Simulation summary

* monoclinic ordered Hf0.5Ti0.5Pd2 (C2/m, #12): r²SCAN CIE L* 73, CIELAB a* 2, color parameter b* -3, chroma C* 4
* Mn6Fe7 (R-3m): r²SCAN density 7.17 g/cm3, energy relative to the most stable decomposition products 35 meV/atom, cohesion energy 3.97 eV/atom, N(EF) 0.52 per eV per atom
* monoclinic Mg5Ag2Ga2 (C2/m, #12): r²SCAN optical dielectric constant (real part, 633 nm) -12, ε2 at 633 nm 29
* orthorhombic Ba2CuP2 (Cmc2_1, #36): PBEsol E_form -0.77 eV/atom
* MnCrN2 (P63/mmc): r²SCAN average net Bader charge per Mn atom 1.40 e, average net Bader charge per Cr atom 1.50 e, average net Bader charge per N atom -1.45 e
* RuC4O4 (Ibam), N on O's site, site 8j at 0.09 0.4 0, in the growth that favours it most: r2SCAN+rVV10 with HSE06 band edges (remark: further charges may be stable) energy of formation for net charge 0 with the electron chemical potential at the VBM 1.76 eV, energy of formation for net charge -1 with the electron chemical potential at the VBM 2.76 eV
* monoclinic NiLi2CuO4 (P2/m, #10): PBEsol+DMFT largest persistent d-electron local moment in the paramagnet 1.733 μ_B, largest equal-time local magnetic moment of any d shell 1.798 μ_B
* triclinic CdZnSi2SbP3 (P1, #1), 6 GPa: HSE06 (remark: without LO-TO splitting) highest optical phonon frequency at Γ 528 cm^-1
* YRh4B4 (P42/nmc): r²SCAN length of lattice vector a 5.309 Å, lattice constant c 7.416 Å [measured: a = 5.308, c = 7.403 Å (CeCo4B4 type)]
* trigonal CaPbMnCl6 (P-31c, #163): r2SCAN+U+rVV10 E_form -1.89 eV/atom
* orthorhombic CaPtPb2O6 (Cmmm, #65): MACE-MPA-0 (machine-learned potential) frequency of the lowest Γ-point optical mode (negative values denote imaginary frequencies) 64.68 cm^-1
* La6NO5 (C2/m): MACE-MPA-0 (machine-learned potential) frequency of the lowest Γ-point optical mode (negative values denote imaginary frequencies) 94.70 cm^-1
* 4H-SiC (P6_3mc, #186), N–O complex (N_i–O_i): r²SCAN (remark: N_i–O_i can rearrange into a lower defect; N_i can rearrange into a lower defect) Eb (positive means attraction) for N_i[1+] + O_i[1+] → (N_i-O_i)[2+] 2.02 eV, Eb (positive means attraction) for N_i[1−] + O_i[0] → (N_i-O_i)[1−] 1.91 eV
* tetragonal SrGaAlTe4 (P4/nbm, #125): HSE06 with spin–orbit coupling intrinsic Saa(900 K) -484 uV/K, Seebeck coefficient Sc of the undoped material at 900 K -269 uV/K
* orthorhombic YbO(OH) (Pnma, #62): r²SCAN computed direct band gap 0.66 eV, computed E_gap with SO coupling 0.50 eV
* hexagonal Bi2Ge2Te5 (P-3m1, #164): r2SCAN+rVV10 Te 5s orbital occupancy per atom 1.8, barycentre of the filled part of the Te 5s band referenced to the Fermi energy -11.77 eV, Te 5p orbital occupancy per atom 4.2, barycentre of the filled part of the Te 5p band referenced to the Fermi energy -3.33 eV